Computed values

crystal  space group  system  functional  remark  result
hafnium zirconium ruthenium nitride Hf3Zr2RuN6  P3m1, no. 156  -  HSE06  -  calculated energy gap 0.0 eV
barium platinum arsenide Ba3Pt2As4  C2/m, no. 12  -  r²SCAN+rVV10  -  average Bader charge of Ba 1.32 e; average Bader charge of Pt -0.87 e; average Bader charge of As -0.55 e
a-Hf25.2Ta5.6Al2O67.3  -  -  r²SCAN+rVV10  a learned potential made the glass; this method failed its lab check; its conductivities tend to be low  Allen-Feldman thermal conductivity at 600 K 0.984 W m-1 K-1
alpha-Ce2S3  -  temp. 600 K  r2SCAN  -  lattice contribution to the thermal conductivity 1.3 W m-1 K-1; isotopically pure lattice thermal conductivity 1.3 W m-1 K-1; lattice contribution to the thermal conductivity with 100 nm grains 1.1 W m-1 K-1; lattice thermal diffusivity 0.75 mm²/s; ρc_v 1.68 MJ/(m³ K); heat-capacity-weighted anharmonic linewidth-to-frequency ratio in percent 4.3
calcium platinum silver silicide Ca2Pt3AgSi4  P-4m2, no. 115  -  r2SCAN  -  unscreened free-electron (Drude) plasma energy 4.86 eV; smallest principal value of unscreened ħω_p 2.88 eV; ħω of the lowest plasmon 16.58 eV; Q_LSP (−ε′/ε″) at 633 nm 0.87; solar absorptance of an opaque sample 34 %; T_lum (film thickness 10 nm) 40 %
rubidium potassium cadmium fluoride RbK2CdF5  Immm, no. 71  -  r2SCAN  -  average volume of rubidium atoms by Bader partitioning 27.8 Å3; average volume of potassium atoms by Bader partitioning 19.6 Å3; average volume of cadmium atoms by Bader partitioning 13.5 Å3; average volume of fluorine atoms by Bader partitioning 17.0 Å3
CdZn2O3  Cc  -  r2SCAN  -  κ_L along the highest-κ direction at 300 K (r2SCAN, BTE) 11.02 W m-1 K-1
Sc3ZnC2  P63/mmc  -  r2SCAN  -  interband part of Im ε(ω) at a photon energy of 0.5 eV 7.3; interband part of Im ε(ω) at a photon energy of 0.75 eV 13; interband part of Im ε(ω) at a photon energy of 1 eV 18; interband part of Im ε(ω) at a photon energy of 1.25 eV 33; interband part of Im ε(ω) at a photon energy of 1.5 eV 23; interband part of Im ε(ω) at a photon energy of 2 eV 17